Simulation summary

| Crystal | Symmetry | Method | Hole self-trapping energy [eV] | Depth of the self-trapped hole's level [eV] |
|---|---|---|---|---|
| ilmenite-type NaNbO3 | - | r2SCAN meta-GGA | 0.89 | 2.55 |
| Rb8Zn4Ge4O15(O2) | P21 | r2SCAN meta-GGA | 1.31 | 2.75 |
| kyanite (Al2SiO5) | P-1, No. 2 | r2SCAN meta-GGA | 0.81 | 2.27 |